First-principles data

melt-quenched amorphous Se<sub>30.3</sub>As<sub>24</sub>Sb<sub>23</sub>Ge<sub>11.5</sub>Te<sub>11.2</sub>
functional: r2SCAN+D3
remark: a learned potential made the glass
theoretical gap without tail states: 1.28 eV